Calculated properties

With optB86b-vdW, we obtain for Cu1 Mg1 Ru1 Ta1 (P4222) (remark: doubtful: it includes the strain energy of another functional's geometry) a total energy with respect to the F-43m-ordered phase of -47.23 meV atom⁻¹.